Calculated properties

Crystal; Space group; Case; Method; Directionally averaged tensile surface stress [N/m]
CdCl₂O₂Pb₂; C2/m; (110)-oriented surface, terminated by Cl over PbO; r2SCAN+rVV10; 0.0
ordered Ge₀.₀₆₂₅Si₀.₉₃₇₅; P1̄; (211̄)-oriented surface, terminated by GeSi₁₅ over GeSi₁₅; r²SCAN; 0.4
GeNbRh; Pnma; (210)-oriented surface, terminated by Ge over Nb; r²SCAN; 2.5
S₂Sc₄Se₃; C2/m; (312̄)-oriented surface, terminated by S2Sc4Se3 over S2Sc4Se3; r²SCAN; 1.3
DyFe2Ge2; I4/mmm; (101) surface, ending in half a plane of Dy over Fe; r²SCAN; -0.1
AlFe₂; P3̄m1; (011̄1)-oriented surface, terminated by Fe over Al; r²SCAN; 1.9
In₅La₃; Cmcm; (111)-oriented surface, terminated by La over La and 2 In; r²SCAN; 0.9
AuBi₂Ni; P3̄m1; (101̄0)-oriented surface, terminated by Bi over NiAu; r²SCAN; 1.5
GeSc₂Te₄; C2/m; (401̄)-oriented surface, terminated by a half layer of Ge over Te; r2SCAN+rVV10; 0.4
Ba₂O₁₃Ti₆; C2/m; (201̄)-oriented surface, terminated by O over O and Ba; r2SCAN+U; -0.1
Cu₃EuO₈Pb₂Sr₂; P4/mmm; (101)-oriented surface, terminated by a half layer of Eu over PbO; r²SCAN; 1.3